## Sr6Au2P in Pnnm, #58
DFT-r2SCAN results
average Bader volume per Sr atom: 32.3 Å³
average Bader volume per Au atom: 65.8 Å³
average Bader volume per P atom: 47.4 Å³

## NbRuTe in R-3m
r2SCAN+rVV10 results
average Bader volume per Ru atom: 21.2 Å³
average Bader volume per Nb atom: 14.7 Å³
average Bader volume per Te atom: 32.7 Å³

## RbRuBrCl6 in P1, #1
r2SCAN+rVV10 results
average Bader volume per Rb atom: 27.2 Å³
average Bader volume per Ru atom: 12.5 Å³
average Bader volume per Br atom: 31.6 Å³
average Bader volume per Cl atom: 29.1 Å³

## ScGaAl2O6 in C2/c, #15
DFT-r2SCAN results
average Bader volume per Sc atom: 8.2 Å³
average Bader volume per Ga atom: 7.2 Å³
average Bader volume per Al atom: 3.6 Å³
average Bader volume per O atom: 13.9 Å³

## Ni4Zn3Ga2 in C2/m, #12
DFT-r2SCAN results
average Bader volume per Ni atom: 12.2 Å³
average Bader volume per Zn atom: 11.5 Å³
average Bader volume per Ga atom: 12.2 Å³

## YGaSnBr6 in P4_2nm, #102
r2SCAN+rVV10 results
average Bader volume per Y atom: 15.0 Å³
average Bader volume per Ga atom: 23.0 Å³
average Bader volume per Sn atom: 23.6 Å³
average Bader volume per Br atom: 41.0 Å³

## OsBr6Cl in C2/c
r2SCAN+rVV10 results
average Bader volume per Os atom: 15.0 Å³
average Bader volume per Br atom: 32.4 Å³
average Bader volume per Cl atom: 27.9 Å³

## C10H10Cl2N2OS in P-1, #2
r2SCAN+rVV10 results
average Bader volume per C atom: 9.1 Å³
average Bader volume per H atom: 5.5 Å³
average Bader volume per O atom: 17.6 Å³
average Bader volume per N atom: 13.6 Å³
average Bader volume per S atom: 29.4 Å³
average Bader volume per Cl atom: 29.8 Å³